DFT results

With r2SCAN, we obtain for HoNiSb (F-43m) a maximum thickness-shear-mode (TSM) coupling coefficient k² of 1.2 %, a highest e$_{31}$,f under substrate clamping of 0.41 C/m² and a maximum harvesting FOM (e$_{31}$,f)²/(ε_0ε_r) of 0.95 GPa.

Calculations on cubic SiAs$_{4}$Se$_{8}$ (F$\bar{4}$3m, no. 216) with r2SCAN+rVV10 and r2SCAN yield a maximum thickness-shear-mode (TSM) coupling coefficient k² of 3.0 %, a highest e$_{31}$,f under substrate clamping of 0.36 C/m² and a maximum harvesting FOM (e$_{31}$,f)²/(ε_0ε_r) of 0.5 GPa.

Calculations on Cd4ZnTe5 (R3m) with r2SCAN+rVV10 and r2SCAN yield a maximum thickness-shear-mode (TSM) coupling coefficient k² of 0.2 %, a highest e$_{31}$,f under substrate clamping of 0.07 C/m² and a maximum harvesting FOM (e$_{31}$,f)²/(ε_0ε_r) of 0.1 GPa.

With r2SCAN+rVV10 and r2SCAN, we obtain for tetragonal ordered CdTe$_{0.5}$Se$_{0.5}$ (P$\bar{4}$m2, no. 115) a maximum thickness-shear-mode (TSM) coupling coefficient k² of 1.1 %, a highest e$_{31}$,f under substrate clamping of 0.16 C/m² and a maximum harvesting FOM (e$_{31}$,f)²/(ε_0ε_r) of 0.3 GPa.

Calculations on orthorhombic PtSiS (Pca2$_{1}$, no. 29) with r2SCAN yield a maximum thickness-shear-mode (TSM) coupling coefficient k² of 0.4 %, a highest e$_{31}$,f under substrate clamping of 0.33 C/m² and a maximum harvesting FOM (e$_{31}$,f)²/(ε_0ε_r) of 0.66 GPa.

Calculations on wurtzite AlSb (P6$_{3}$mc, no. 186) with r2SCAN+rVV10 and r2SCAN yield a maximum thickness-shear-mode (TSM) coupling coefficient k² of 0.0 %, a highest e$_{31}$,f under substrate clamping of 0.04 C/m² and a maximum harvesting FOM (e$_{31}$,f)²/(ε_0ε_r) of 0 GPa.

Calculations on monoclinic AlGaMgTe$_{2}$Se$_{2}$ (C2, no. 5) with r2SCAN+rVV10 and r2SCAN yield a maximum thickness-shear-mode (TSM) coupling coefficient k² of 0.8 %, a highest e$_{31}$,f under substrate clamping of 0.22 C/m² and a maximum harvesting FOM (e$_{31}$,f)²/(ε_0ε_r) of 0.59 GPa.

With r2SCAN, we obtain for tetragonal magnesium zirconium platinum antimonide (MgZrPt$_{2}$Sb$_{2}$) (I$\bar{4}$2d, no. 122) a maximum thickness-shear-mode (TSM) coupling coefficient k² of 0.4 %, a highest e$_{31}$,f under substrate clamping of 0.29 C/m² and a maximum harvesting FOM (e$_{31}$,f)²/(ε_0ε_r) of 0.4 GPa.

With r2SCAN, we obtain for orthorhombic gallium tantalum oxide (GaTaO$_{4}$) (Pnc2, no. 30) a maximum thickness-shear-mode (TSM) coupling coefficient k² of 11.5 %, a highest e$_{31}$,f under substrate clamping of 1.81 C/m² and a maximum harvesting FOM (e$_{31}$,f)²/(ε_0ε_r) of 15.4 GPa.